Simulation summary

Au2Se3 in Fdd2
functional: r2SCAN+rVV10
cell volume V: 1127 Å³
number of atoms in the cell: 40
volume per atom: 28.17 Å³

C49 HfSi2 in Cmcm
functional: PBE
conventional cell volume (12 atoms): 196.6 Å³

Si6CGe5 in C2
functional: r²SCAN
unit cell volume (24 atoms): 455.3 Å³

Rh2Se3 in Pbcn
functional: r²SCAN
cell volume: 366.6 Å³
number of formula units Z: 4